First-principles data

When MnP2S8 (P-1) is calculated with r2SCAN+rVV10, the elastic constant C11 is 94.5 GPa, the elastic constant C12 is 10.7 GPa, the elastic constant C13 is 12.2 GPa, the elastic constant C22 is 30.8 GPa, the elastic constant C23 is 21.0 GPa and the elastic constant C33 is 49.7 GPa.